DFT results

Within r²SCAN, YMoPb (P4/nmm) (on the lattice of YMoGe) is found to have a lowest zone-center optical phonon frequency (negative if imaginary) of 64.25 cm-1.